Calculated properties

## CoIr(10-10) surface (P-3m1), thickness t = 4.6 Å
PBEsol+DMFT results
linear specific heat coefficient γ: 25.40 mJ/(mol K²)

## YScRh4 (F-43m)
r2SCAN results
formation energy relative to the convex hull: 35 meV atom⁻¹
cohesive energy (E_coh): 5.73 eV/atom
density of states at the Fermi level: 0.51 per eV per atom
bare linear specific-heat coefficient γ_b: 7.20 mJ/(mol K²)
volumetric mass density: 8.94 g/cm3

## Rh3Na2O6 (C2/m)
r2SCAN results
formation energy relative to the convex hull: 22 meV atom⁻¹
cohesive energy (E_coh): 4.47 eV/atom
density of states at the Fermi level: 0.32 per eV per atom
bare linear specific-heat coefficient γ_b: 8.2 mJ/(mol K²)
volumetric mass density: 5.82 g/cm3

## AlZr2Mg (P4/mmm)
r2SCAN results
wavenumber of the lowest-lying optical phonon at the Brillouin zone centre (negative if imaginary): 113.8 cm-1
linear CTE α_avg (300 K): 9.302 ×10⁻⁶ K⁻¹
mean Gruneisen parameter ⟨γ⟩ (300 K): 1.203
C_p at 300 K: 95.12 J/(mol K)
third-law entropy at 298.15 K: 120.64 J/(mol K)

## Sc3Se3S (Cm)
a learned potential, harmonic, at constant volume, without any electrons' part, on a structure that the potential relaxed and DFT didn't results
constant-volume heat capacity C_V at 298 K (MLIP, harmonic approximation): 161.7 J/(mol K)

## AuPd3Te8 (C2/m)
r2SCAN+rVV10 results
formation energy relative to the convex hull: 7 meV atom⁻¹
cohesive energy (E_coh): 3.37 eV/atom
density of states at the Fermi level: 0.56 per eV per atom
bare linear specific-heat coefficient γ_b: 15.7 mJ/(mol K²)
volumetric mass density: 8.58 g/cm3
heat of formation with spin-orbit effects included: -0.269 eV/atom

## AuPd2Ba2 (Immm)
r2SCAN results
formation energy relative to the convex hull: 37 meV atom⁻¹
cohesive energy (E_coh): 3.81 eV/atom
density of states at the Fermi level: 0.43 per eV per atom
bare linear specific-heat coefficient γ_b: 5.05 mJ/(mol K²)
volumetric mass density: 8.59 g/cm3
heat of formation with spin-orbit effects included: -0.664 eV/atom

## ordered Hf0.75Ti0.25Al2 (R3m)
r2SCAN results
formation energy relative to the convex hull: 26 meV atom⁻¹
cohesive energy (E_coh): 4.85 eV/atom
density of states at the Fermi level: 0.23 per eV per atom
bare linear specific-heat coefficient γ_b: 1.62 mJ/(mol K²)
volumetric mass density: 6.58 g/cm3
heat of formation with spin-orbit effects included: -0.476 eV/atom

## CaMg4Zn2 (P42/mnm)
r2SCAN results
formation energy relative to the convex hull: 17 meV atom⁻¹
cohesive energy (E_coh): 1.82 eV/atom
density of states at the Fermi level: 0.55 per eV per atom
bare linear specific-heat coefficient γ_b: 9.03 mJ/(mol K²)
volumetric mass density: 2.85 g/cm3

## Sr2CaSnSe4 (P2/m)
r2SCAN+rVV10 results
vib. entropy (50 K): 45.6 J/(mol K)
vib. entropy (100 K): 131.2 J/(mol K)
vib. entropy (200 K): 252.0 J/(mol K)
vib. entropy (298 K): 328.0 J/(mol K)
vib. entropy (600 K): 464.8 J/(mol K)
vib. entropy (1000 K): 566.4 J/(mol K)

## AgIrCo (I4mm), at the lattice parameters of CoNiAg
PBEsol+DMFT results
linear specific heat coefficient γ: 16.068 mJ/(mol K²)

## In3AgAs2Se2 (P-4m2)
PBEsol results
wavenumber of the lowest-lying optical phonon at the Brillouin zone centre (negative if imaginary): 30.01 cm-1
linear CTE α_avg (300 K): 4.195 ×10⁻⁶ K⁻¹
mean Gruneisen parameter ⟨γ⟩ (300 K): 0.480
C_p at 300 K: 191.76 J/(mol K)
third-law entropy at 298.15 K: 332.80 J/(mol K)

## CdCu2GeTe2Se2 (Fmm2)
r2SCAN+rVV10 results
isochoric molar heat capacity at 50 K: 82.4 J/(mol K)
isochoric molar heat capacity at 100 K: 144.8 J/(mol K)
isochoric molar heat capacity at 200 K: 182.4 J/(mol K)
isochoric molar heat capacity at 298 K: 191.2 J/(mol K)
isochoric molar heat capacity at 600 K: 197.6 J/(mol K)
isochoric molar heat capacity at 1000 K: 198.4 J/(mol K)

## InAl4N5 (I-4)
r2SCAN+rVV10, quasi-harmonic to first order, at constant pressure, with the electrons' part, if any results
C_P (r²SCAN, T = 300 K): 160 J/(mol K)

## glassy Sb50Te50
r2SCAN+rVV10 results
remark: a learned potential made the glass
lattice vibrational entropy at 300 K: 6.09 k_B per atom
zero-point vibrational energy: 16.8 meV atom⁻¹

## InBiSe2 (C2/m)
r2SCAN+rVV10 results
formation energy relative to the convex hull: 42 meV atom⁻¹
cohesive energy (E_coh): 3.13 eV/atom
density of states at the Fermi level: 0.02 per eV per atom
bare linear specific-heat coefficient γ_b: 0.20 mJ/(mol K²)
volumetric mass density: 6.63 g/cm3
heat of formation with spin-orbit effects included: -0.463 eV/atom

## AuAgCa2 (Fm-3m)
PBEsol results
wavenumber of the lowest-lying optical phonon at the Brillouin zone centre (negative if imaginary): 54.21 cm-1
linear CTE α_avg (300 K): 21.57 ×10⁻⁶ K⁻¹
mean Gruneisen parameter ⟨γ⟩ (300 K): 1.834
C_p at 300 K: 102.28 J/(mol K)
third-law entropy at 298.15 K: 184.52 J/(mol K)

## Bi3PdZr5 (P63/mcm)
r2SCAN results
formation energy relative to the convex hull: 0.0 meV atom⁻¹
cohesive energy (E_coh): 4.93 eV/atom
density of states at the Fermi level: 0.62 per eV per atom
bare linear specific-heat coefficient γ_b: 13.14 mJ/(mol K²)
volumetric mass density: 9.84 g/cm3
heat of formation with spin-orbit effects included: -0.513 eV/atom

## ordered Ba0.5Ca0.5Ga (P4/mmm)
r2SCAN results
formation energy relative to the convex hull: 68 meV atom⁻¹
cohesive energy (E_coh): 2.89 eV/atom
density of states at the Fermi level: 0.47 per eV per atom
bare linear specific-heat coefficient γ_b: 2.24 mJ/(mol K²)
volumetric mass density: 4.56 g/cm3

## Ni13In9 with Cu on 4 of 13 Ni sites and Sb on 4 of 9 In sites
r2SCAN results
volume change on formation from the elements: -16.73 %
formation energy: -0.0889 eV/atom
energy relative to competing phases: 0.1049 eV/atom

## Au6AgCa3Ge4 (Imm2)
r2SCAN results
formation energy relative to the convex hull: 20 meV atom⁻¹
cohesive energy (E_coh): 3.74 eV/atom
density of states at the Fermi level: 0.31 per eV per atom
bare linear specific-heat coefficient γ_b: 10.1 mJ/(mol K²)
volumetric mass density: 10.08 g/cm3
heat of formation with spin-orbit effects included: -0.525 eV/atom

## ZnSmPmLi (P4mm)
r2SCAN results
density of states at the Fermi level: 0.80 per eV per atom
bare linear specific-heat coefficient γ_b: 7.52 mJ/(mol K²)
volumetric mass density: 5.92 g/cm3
net non-4f magnetic moment: 0.34 μB per formula unit

## ordered Cd0.5Zn0.5S (Pna21)
r2SCAN results
vib. entropy (50 K): 9.2 J/(mol K)
vib. entropy (100 K): 23.6 J/(mol K)
vib. entropy (200 K): 48.2 J/(mol K)
vib. entropy (298 K): 65.6 J/(mol K)
vib. entropy (600 K): 98.8 J/(mol K)
vib. entropy (1000 K): 124.0 J/(mol K)

## GaRhTa4 (I422)
PBEsol+DMFT results
linear specific heat coefficient γ: 13.512 mJ/(mol K²)